Simulation summary

* cubic ZrHfBa$_2$O$_6$ in Fm-3m: r2SCAN largest phonon frequency in the Brillouin zone 808 cm-1, phonon band center 280 cm-1, Debye temperature from the mean lattice vibrational frequency 537 K, largest phonon DOS gap 125 cm-1, vibrational energy at 0 K 52.1 meV atom⁻¹, c$_v$ at 298 K 0.325 kJ/(kg K)
* cubic Fe$_4$Cu$_3$TbO$_{12}$ in Im-3: r2SCAN+U largest phonon frequency in the Brillouin zone 642 cm-1, highest LO phonon frequency at Γ 609 cm-1, phonon band center 362 cm-1, Debye temperature from the mean lattice vibrational frequency 695 K, largest phonon DOS gap 17 cm-1, vibrational energy at 0 K 67.3 meV atom⁻¹
* tetragonal Ga$_2$ZnGeN$_4$ in I-42m: r2SCAN largest phonon frequency in the Brillouin zone 785 cm-1, highest LO phonon frequency at Γ 785 cm-1, phonon band center 419 cm-1, Debye temperature from the mean lattice vibrational frequency 805 K, largest phonon DOS gap 138 cm-1, vibrational energy at 0 K 78.0 meV atom⁻¹
* hexagonal ZrRh$_2$Ba$_3$O$_9$ in P6$_3$/mmc: r2SCAN (remark: may be too low, without LO-TO splitting) largest phonon frequency in the Brillouin zone 788 cm-1
* monoclinic NaYO$_2$ (sodium yttrium oxide) in C2/c: r2SCAN largest phonon frequency in the Brillouin zone 601 cm-1, highest LO phonon frequency at Γ 601 cm-1, phonon band center 287 cm-1, Debye temperature from the mean lattice vibrational frequency 550 K, largest phonon DOS gap 0 cm-1, vibrational energy at 0 K 53.3 meV atom⁻¹
* double perovskite Ti$_2$MnCaO$_6$ in P4$_2$mc: r2SCAN+U largest phonon frequency in the Brillouin zone 791 cm-1, phonon band center 351 cm-1, Debye temperature from the mean lattice vibrational frequency 672 K, largest phonon DOS gap 114 cm-1, vibrational energy at 0 K 65.2 meV atom⁻¹, c$_v$ at 298 K 0.675 kJ/(kg K)
* rhombohedral SnCs$_4$Br$_6$ in R-3c: r2SCAN+rVV10 largest phonon frequency in the Brillouin zone 140 cm-1, highest LO phonon frequency at Γ 140 cm-1, phonon band center 68 cm-1, Debye temperature from the mean lattice vibrational frequency 131 K, largest phonon DOS gap 0 cm-1, vibrational energy at 0 K 12.7 meV atom⁻¹
* Nd2RhSi3 in P6/mmm: r2SCAN largest phonon frequency in the Brillouin zone 434 cm-1, phonon band center 202 cm-1, Debye temperature from the mean lattice vibrational frequency 388 K, largest phonon DOS gap 33 cm-1, vibrational energy at 0 K 37.6 meV atom⁻¹, c$_v$ at 298 K 0.285 kJ/(kg K)